Simulation summary

Y4Pd2InGe4 [C2/m] by DFT-r2SCAN -> interband ε<sub>2</sub> at 3 eV 15, interband ε<sub>2</sub> at 5 eV 8.6
CsFe<sub>2</sub>Se<sub>3</sub> [Cmcm] by r2SCAN+rVV10 -> mean Cs on-site force constant 27 N/m, mean Fe on-site force constant 164 N/m, mean Se on-site force constant 117 N/m
(10-11) Li<sub>3</sub>In<sub>2</sub> surface [R-3m], 11.7 Å slab by DFT-PBEsol -> work function φ 3.4 eV
tetragonal NdNi₂Ge₂(103) [I4/mmm] by DFT-r2SCAN -> E<sub>ads</sub>(F) from r2SCAN -1.719 eV
sillenite Bi<sub>12</sub>TiO<sub>20</sub> by r2SCAN+rVV10 -> formation energy -1.5 eV per atom
Ba4LaO5 [I4], (100) surface, 4.3 Å film by HSEsol -> N(E) within ~0.2 eV of E<sub>F</sub> 0.242 states/eV per atom
Zn3MnS4 [P-4m2] by DFT-HSE06 -> computed E<sub>g</sub>^dir 3.48 eV
ordered Ba<sub>0.5</sub>Sr<sub>1.5</sub>Sn [Pmc2<sub>1</sub>] by r2SCAN with spin–orbit coupling (remark: The undoped crystal's own electrons and holes change the coefficient by 10 μV/K or more up to 10¹⁹ per cm³ at 600 K and up to 10²⁰ at 900 K, and the second set's often at heavier doping and lower temperature too. Those values, of which some even have their sign reversed, hang on the gap, and on giving electrons and holes the same relaxation time. r2SCAN usually makes a gap too narrow) -> Seebeck tensor component S<sub>aa</sub> at room temperature without doping -320 uV/K, Seebeck tensor component S<sub>aa</sub> at 600 K without doping -239 uV/K, Seebeck tensor component S<sub>aa</sub> at 900 K without doping -202 uV/K, undoped b-axis Seebeck coefficient at room temperature -653 uV/K, undoped b-axis Seebeck coefficient at 600 K -404 uV/K, undoped b-axis Seebeck coefficient at 900 K -310 uV/K
RbCaCoCl<sub>5</sub> [C2/c] by DFT-HSE06 -> computed E<sub>g</sub>^dir 4.77 eV
orthorhombic LaYO<sub>3</sub> [Pnma], under 3 GPa pressure by DFT-r2SCAN -> longest La bond length in the first coordination shell 2.779 Å, volume change -1.982 %
Cs<sub>2</sub>CuPuI<sub>6</sub> [C2/m] by r2SCAN+rVV10 -> absolute value of the spin moment μ<sub>S</sub> at the Pu site (SOC included) 4.75 μ_B
ZrTe [P-6m2] by DFT-r2SCAN -> color coordinate L* 72, CIELAB a* -1, colour coordinate b* 2, C* 3
Rb2TlIrO4 [I-4m2] by DFT-r2SCAN -> energy above hull (E<sub>hull</sub>) 57 meV atom⁻¹, atomization energy per atom 3.88 eV per atom, ρ 6.77 g/cm^3, ΔE<sub>f</sub> with SOC -1.108 eV per atom
HgGa<sub>2</sub>Te<sub>3</sub>S [P1] by r2SCAN+rVV10 -> mean net atomic charge of Hg from Bader analysis 0.24 e, mean net atomic charge of Ga from Bader analysis 0.84 e, mean net atomic charge of Te from Bader analysis -0.37 e, mean net atomic charge of S from Bader analysis -0.83 e
Fe<sub>3</sub>Co [Cmmm] by DFT-r2SCAN -> ρ 8.18 g/cm^3
Sr<sub>3</sub>Rh(CN)<sub>3</sub> [P6<sub>3</sub>/m], temperature: 300, mass of: Rh, mass: 58.9 by Boltzmann equation in r2SCAN, with Rh's mass set to 58.9 -> wave-like tunneling fraction of the lattice thermal conductivity at room temperature from the Boltzmann transport equation in r2SCAN with the mass of one element altered 15.00 %, r2SCAN BTE 4ph share of heat-carrying phonon scattering at room temperature with mass substitution on one element 28.0 %, Λ<sub>50</sub> at room temperature (phonon BTE, r2SCAN, mass of one element changed) 20.3 nm, BTE-calculated LTC along the a axis at room temperature using r2SCAN with one element assigned a different mass 1.43 W/mK, b-axis lattice thermal conductivity at room temperature (BTE, r2SCAN) with the atomic mass of one element changed 1.43 W/mK, phonon thermal conductivity in the c direction at room temperature from the BTE with r2SCAN force constants and one element assigned a different mass 2.55 W/mK
Ga2Ti2O7 [P21/c], holes by HSE06 with spin–orbit coupling -> absolute Seebeck coefficient S(T = 900 K) at doping level N = 1e+18 cm⁻³ 750 uV/K, absolute Seebeck coefficient S(T = 900 K) at doping level N = 1e+19 cm⁻³ 552 uV/K, absolute Seebeck coefficient S(T = 900 K) at doping level N = 1e+20 cm⁻³ 355 uV/K, absolute Seebeck coefficient S(T = 900 K) at doping level N = 1e+21 cm⁻³ 169 uV/K
MgSeO4 [Cmcm], at 300 K by DFT-r2SCAN -> frequency ω at which the normalized cumulative κ<sub>L</sub> of 100 nm grains reaches 50% 106 1/cm, frequency ω at which the normalized cumulative κ<sub>L</sub> of 100 nm grains reaches 90% 240 1/cm
Mg<sub>3</sub>STe<sub>2</sub> [P-3m1], (10-10) biaxial strain, ε = -1% by DFT-HSE06 -> lowest optical-branch frequency at the BZ center (negative for an imaginary mode) 67.60 1/cm
LaBi<sub>3</sub>Mn<sub>4</sub>O<sub>12</sub> [Pm] by r2SCAN with spin–orbit coupling -> spin magnetization 0.76 T
GdIr [P6<sub>3</sub>/mmc] by PBEsol+U -> cell volume per atom 23 A^3/atom
scheelite-type BaMoO<sub>4</sub> [I4<sub>1</sub>/a], Pm<sub>Ba</sub> by r2SCAN with HSE06 band edges (remark: further charges may be stable) -> luminescence band width at room temperature for capture of a hole by the defect with charge 0 0.70 eV
W<sub>2</sub>Ga<sub>5</sub> [P4/mbm] by DFT-r2SCAN -> percent change in lattice parameter a per 1% change in volume 0.37, percent expansion of the c axis for 1% volume expansion 0.25
MgBe<sub>2</sub>As<sub>2</sub> [P-3m1], electron carriers by HSE06 with spin–orbit coupling -> absolute Seebeck coefficient S(T = 300 K) at doping level N = 1e+18 cm⁻³ -398 uV/K, absolute Seebeck coefficient S(T = 300 K) at doping level N = 1e+19 cm⁻³ -208 uV/K, absolute Seebeck coefficient S(T = 300 K) at doping level N = 1e+20 cm⁻³ -65 uV/K